r²SCAN predicts that hexagonal SrLiAs [P63/mmc] has an electron effective mass of 0.43 mₑ. r²SCAN predicts that the (110) facet of cubic perovskite strontium stannate has a γ_surf of 1.4 J/m^2. r²SCAN predicts that monoclinic Ni3Pd3InSn [Pm] has an electronic DOS in a window of about ±0.2 eV centered on the Fermi energy of 0.747 states/eV per atom. HSE gives Cl on the O site in trigonal InSiO3 [P-31m] a transition level ε(0/+1) measured from the VBM of 3.62 eV, a transition level ε(0/+1) measured down from the CBM of 0.73 eV, a transition level ε(-1/0) measured from the VBM of 3.96 eV and a transition level ε(-1/0) measured down from the CBM of 0.39 eV. r²SCAN gives beta-copper tetraborate (600 K) a lattice thermal conductivity along the a axis of 12 W/(m K), a phonon thermal conductivity along b of 12 W/(m K) and a lattice part of the thermal conductivity along c of 16 W/(m K). r²SCAN predicts that hexagonal Ca3InO [P63/mmc] has a magnetic polarization J of 0.078 T and a P(EF) of -27 %. rVV10 gives monoclinic Ti2HgCl4 [C2/m] a θD from elastic constants of 178.6 K. BLYP gives tetragonal K2MnCl4Br2 [I4/mmm] a magnetic moment per atom of 0.3 μB per atom. r²SCAN gives tetragonal Ti3Zn2 [I4/mmm] a density of states at the Fermi level of 0.77 per eV per atom. r²SCAN predicts that orthorhombic NaYb2TaO6 [Pmn21] has an O 2p PDOS per atom integrated over occupied states of 4.9 and a barycentre of the filled part of the O 2p band referenced to the valence band edge Ev of -2.45 eV. HSE06 + spin-orbit coupling gives orthorhombic BaMgSnSb2 [Cmc21] a number density of carriers of each sign without doping at 300 K of 2e+20 per cm³, a number density of carriers of each sign without doping at 600 K of 2.1e+20 per cm³ and a number density of carriers of each sign without doping at 900 K of 2.4e+20 per cm³. r²SCAN gives tetragonal LaMg6In2 [P4/mmm] a L* (CIELAB colour) of 87, a CIE a* of 2, a yellowness (b*) of -4 and a CIELAB chroma C* of 4. r2SCAN+rVV10 gives orthorhombic K2LiZnBr5 [Cmc21] a minimum zinc–bromine bond distance d_min of 2.39 Å, a minimum lithium–bromine bond distance d_min of 2.50 Å and a minimum potassium–bromine bond distance d_min of 3.18 Å. r2SCAN+U predicts that monoclinic NbWO4 [P2/c] has a bulk modulus B of 211 GPa. r2SCAN+rVV10 predicts that trigonal InSb2Se3 [P-3m1] has an average Bader charge of In of 1.18 e, an average Bader charge of Sb of 0.52 e and an average Bader charge of Se of -0.74 e. HSE predicts that monoclinic Rb2RuCl4F2 [C2/m] has a calculated Eg of 2.3 eV. r2SCAN+rVV10 predicts that MgAg(100) grown on nickel monosilicide (011) has a work of separation W_sep of 2.39 J/m^2, a shortest interfacial contact distance of 2.49 Å and a contact potential difference Φ(MgAg) − Φ(NiSi) of -0.506 eV. r²SCAN gives B replacing Ge or Si at the interface between Si0.75Ge0.25 and the Si(001) substrate (at a coverage of 0.84 × 10¹⁴ atoms cm⁻²) (remark: the alloy is an ordered stand-in) an E_seg (from bulk Si) of -0.08 eV and a dopant energy at the interface relative to that in bulk Si0.75Ge0.25 of 0.02 eV. HSE gives hexagonal tungsten ditelluride [P63/mmc] a calculated Eg of 0.0 eV. When WTe2 (1T', 6-layer polytype) is measured, the band gap is 0.06 eV (quantum spin Hall monolayer on bilayer graphene/6H-SiC, ARPES). PET-OMat-S (machine-learned potential) gives tetragonal HfTa3Nb2Au2 [I4mm] a Voigt–Reuss–Hill shear modulus of 45.52 GPa, an E_Hill of 124.8 GPa, a Γ-point frequency of the computational cell's topmost phonon branch of 213.8 cm-1, a mixing energy relative to Ta2NbAu and Hf2NbAu in the P4/mmm structure of -3.523 meV per atom, a Poisson's ratio (Voigt–Reuss–Hill average) of 0.371 and a polycrystalline longitudinal sound velocity of 3.902 km s⁻¹. GGA-PBEsol gives Co8RhIr [P3m1] an electronic DOS in a window of about ±0.2 eV centered on the Fermi energy of 1.043 states/eV per atom, a spin polarisation near the Fermi level of -21.55 % and a maximum local spin moment of 1.744 μB. r²SCAN predicts that rhombohedral BaSr2Au9 [R-3m] has a reflectance (λ = 450 nm) of 47 %, a reflectance (λ = 550 nm) of 60 %, a reflectance (λ = 633 nm) of 71 % and a reflectance (λ = 650 nm) of 72 %. DSH gives monoclinic CuAuF5 [C2/c] a calculated largest spacing between adjacent energy levels near the Fermi level of 5.521 eV, a calculated energy gap between occupied and unoccupied states of 5.521 eV and a maximum local spin moment of 0.909 μB. r2SCAN with HSE06 band edges predicts that antisite Zn on the Ag sublattice in orthorhombic AgZnPS4 [Pna21] (in the growth limit that most favours this defect) (remark: further charges may be stable) has a defect formation energy ΔHD,q (q = +1, EF = EV) of -0.62 eV, a defect formation energy ΔHD,q (q = 0, EF = EV) of 1.89 eV, a defect formation energy ΔHD,q (q = -1, EF = EV) of 4.24 eV, a defect formation energy ΔHD,q (q = -2, EF = EV) of 7.50 eV and a defect formation energy ΔHD,q (q = -3, EF = EV) of 10.62 eV.